Simulation summary

Compound	Symmetry	System	Theory	Calculated band gap [eV]
triclinic C6H5FN2	P-1	P = 3 GPa	r²SCANh	4.23
cubic TlY3O6	Ia-3	-	HSE06	2.81